Calculated properties

compound, symmetry, system, functional, result, measured
MgZr5, P-62m, -, r2SCAN, DOS at E_F 0.79 per eV per atom, -
WSe2(0001) on top of BeSe(110), -, -, r²SCAN+rVV10, work of separation 0.232 J m-2; minimum interfacial distance 3.49 Å; interface dipole potential 0.0352 eV, -
Sr2B2O5, P-1, -, HSE06, calculated electronic band gap 5.77 eV, -
Ag2BF6, Pmc21, -, r2SCAN, "volume dependence of the magnetic moment, ∂ln m/∂ln V 0.01; bulk modulus B 41.4 GPa", -
IrCoY2, Fm-3m, -, r²SCAN+SOC, μ_orb of Co (spins ∥ c) 0.038 μ_B; μ_orb of Ir (spins ∥ c) 0.048 μ_B; orbital moment μ_L of Co for spins parallel to the a axis 0.047 μ_B, -
rhombohedral tungsten(IV) sulfide, -, uniaxially strained by +0.5% along [1-100], HSE06+D3, calculated electronic band gap 1.71 eV, "unstrained WS2 (3R, R3m): optical gap = 2.07 eV"
PdAc2LiO6, P21/c, -, r2SCAN, calculated E_g (with SOC) 0.00 eV, -
SnRb2As2, Ibam, -, r²SCAN+rVV10, formation enthalpy -0.55 eV per atom, -